Computed values

When B2CTe (I-42d, No. 122) is calculated with HSE06, the electron band mass is 0.26 m0.

We ran r²SCAN on Ra2PuTiO6 (Fm-3m, No. 225) and found that its electron band mass is 42.00 m0.